## cobalt silicide CoSi<sub>2</sub> (I4/mmm, no. 139)
r2SCAN results
unit cell volume: 70.26 Å³
number of formula units Z: 2

## BaPt (P63/mmc)
HSE03 results
unit cell volume (4 atoms): 122.4 Å³

## GdMnO3 (Pnma)
HSEsol results
conventional cell volume: 226.0 Å³
number of formula units Z: 4

## CHfNbS (P-3m1, no. 164)
PBEsol results
conventional cell volume: 222.8 Å³
number of formula units Z: 4
volume per atom: 13.93 Å³

## lead titanium oxide PbTiO<sub>3</sub> (Amm2, no. 38)
PBE results
unit-cell volume (10 atoms): 130.7 Å³

## Zr2GeSi3 (C2/m)
PET-OMat-S (machine-learned potential) results
unit-cell volume: 413.6 Å³
number of formula units Z: 4
volume per atom: 17.23 Å³

## hafnium aluminum oxide Hf<sub>6</sub>Al<sub>2</sub>O (Fm-3m, no. 225)
r2SCAN results
unit cell volume: 663.5 Å³
number of formula units Z: 4

## Ge2SiN4 (I-42d)
PBE results
unit cell volume (Z = 4): 307.2 Å³
volume per atom: 10.97 Å³

## Ga<sub>2</sub>In<sub>2</sub>Se<sub>3</sub>Te (Cm, no. 8)
r2SCAN+D3(BJ) results
volume of the unit cell (16 atoms): 455.7 Å³

## Hg<sub>2</sub>STe (P3m1, no. 156)
LDA results
unit cell volume: 337.3 Å³
number of formula units Z: 3

## titanium gallium germanide Ti<sub>4</sub>GaGe (Pmma, no. 51)
r2SCAN results
unit-cell volume (12 atoms): 189.2 Å³
volume per atom: 15.77 Å³

## Y-In compound Y<sub>5</sub>In (Cm, no. 8)
r2SCAN results
unit-cell volume: 372.6 Å³
number of formula units Z: 2

## AgAs<sub>2</sub>In<sub>3</sub>Te<sub>2</sub> (P-4m2, no. 115)
r2SCAN+rVV10 results
cell volume V: 245.4 Å³
number of atoms in the cell: 8

## In-Bi compound InBi (P4/nmm, no. 129)
PBE+D3(BJ) results
unit cell volume (4 atoms): 117.5 Å³
volume per atom: 29.38 Å³

## GeS<sub>2</sub>SnTe<sub>2</sub> (P-3m1, no. 164)
vdW-DF2 results
cell volume V: 176.9 Å³
number of atoms in the cell: 6
volume per atom: 29.48 Å³

## FLaSe (P6<sub>3</sub>/mmc, no. 194)
HSE06 results
conventional cell volume (Z = 2): 126.6 Å³

## cubic perovskite BaO<sub>3</sub>Ru
r2SCAN results
unit cell volume: 64.70 Å³
number of atoms in the cell: 5

## monoclinic K<sub>2</sub>UTeO<sub>7</sub> (P2<sub>1</sub>/c, monoclinic)
r2SCAN results
volume of the conventional unit cell (Z = 4): 693.0 Å³

## Na-Mg-Y compound Na<sub>3</sub>Mg<sub>4</sub>Y (P4/mmm, no. 123)
PBEsol+U results
volume of the conventional unit cell (8 atoms): 221.2 Å³

## HfIn2Tl (I-4m2)
PET-OMat-S (machine-learned potential) results
unit-cell volume (8 atoms): 187.3 Å³
volume per atom: 23.42 Å³

## Na3PS2Se2 (Fmm2)
LDA results
unit cell volume: 677.0 Å³
number of atoms in the cell: 32
volume per atom: 21.16 Å³

## TiNb3V8 (P3m1)
r2SCAN results
volume of the unit cell: 179.4 Å³
number of atoms in the cell: 12

## bismuth nickel titanium oxide Bi<sub>2</sub>NiTiO<sub>6</sub> (Pc, no. 7)
r2SCAN results
cell volume V: 249.2 Å³
number of formula units Z: 2

## titanium aluminum oxide Ti<sub>2</sub>AlO (P6<sub>3</sub>/mmc, no. 194)
WC results
unit cell volume (8 atoms): 102.0 Å³

## Mo-Ir-Rh-Ni compound MoIrRh<sub>3</sub>Ni<sub>3</sub> (P-4m2, no. 115)
PBEsol results
volume of the unit cell: 101.4 Å³
number of atoms in the cell: 8

## NaCl-type SeSr
r2SCAN results
unit-cell volume (8 atoms): 247.1 Å³

## La7Rh5 (C2/m)
r2SCAN results
volume of the conventional unit cell: 664.3 Å³
number of atoms in the cell: 24
volume per atom: 27.68 Å³

## Al-Cu-Zn compound AlCuZn<sub>2</sub> (P6<sub>3</sub>/mmc, no. 194)
r2SCAN results
volume of the unit cell: 115.6 Å³
number of formula units Z: 2
volume per atom: 14.45 Å³

## Zr-Hf-Rh compound Zr<sub>2</sub>HfRh<sub>3</sub> (Immm, no. 71)
r2SCAN results
unit cell volume (Z = 2): 214.3 Å³

## lead zirconium tungsten oxide Pb<sub>15</sub>Zr<sub>16</sub>WO<sub>48</sub> (P1, no. 1)
r2SCAN results
cell volume V: 1149 Å³
number of atoms in the cell: 80
volume per atom: 14.36 Å³

## Au3TaS3Te (R3m)
PET-MAD-S 1.6 (machine-learned potential) results
volume of the conventional unit cell (hexagonal axes): 632.5 Å³
number of atoms in the cell: 24
volume per atom: 26.36 Å³

## chromium niobium carbide Cr<sub>2</sub>Nb<sub>2</sub>C<sub>3</sub> (C2/m, no. 12)
r2SCAN results
unit cell volume (14 atoms): 153.5 Å³